With r2SCAN, we obtain for Co₂NiAl [P4/mmm] (remark: other calculations of this phase find no net moment) a net moment of 3.13 μB/formula unit.
Calculations on V4S3Se3Te2 [Pm] with LAK (remark: another spin order may be lower) yield a net moment of 3.82 μB/formula unit.
Calculations on Li₂CaTiO₄ [P3₁21] with r2SCAN yield a net moment of 0.00 μB/formula unit.
Calculations on Lu2MoO6 [C2/c] with HSE06 yield a net moment of 0.00 μB/formula unit.
With r2SCAN, we obtain for Li₄PaO₅ [I4/m] a net moment of 1.0 μB/formula unit.
Calculations on AgCuBr₄ [P1̄] with r2SCAN+rVV10 (remark: the magnetic order is undecided) yield a net moment of 0.2 μB/formula unit.
With r2SCAN+rVV10, we obtain for SiSF2 [Amm2] a net moment of 0.00 μB/formula unit.
Calculations on C15 YbCo₂ with PBEsol+SOC (remark: 4f moments left out) yield a net moment of 2.43 μB/formula unit.
Calculations on AlAsS₃ [C2/m] with r2SCAN+rVV10 yield a net moment of 0.00 μB/formula unit.
Calculations on MgLa2CrO6 [R-3] with r2SCAN (remark: another spin order may be lower) yield a net moment of 2.0 μB/formula unit.
Calculations on Pb₈Ti₈O₂₃ [Pm] with r2SCAN+U yield a net moment of 0.00 μB/formula unit.
Calculations on CsMnZn₃F₉ [P6̄c2] with PBE+U (remark: another spin order may be lower) yield a net moment of 5.00 μB/formula unit.
With vdW-DF-cx, we obtain for RuZn [Pm3̄m] (remark: doubtful) a net moment of 0.59 μB/formula unit.
With r2SCAN, we obtain for LaCoNiGe₂ [I4̄m2] a net moment of 1.66 μB/formula unit.
With PBE, we obtain for TiCrMn [Amm2] a net moment of 0.00 μB/formula unit.
With SOGGA, we obtain for MgNi5 [Cmmm] a net moment of 1.95 μB/formula unit.